[r²SCAN] Mn2CoIr9 (#123): density of states at the Fermi energy including spin-orbit interaction = 0.81 per eV per atom, E_coh (SOC) = 5.87 eV atom⁻¹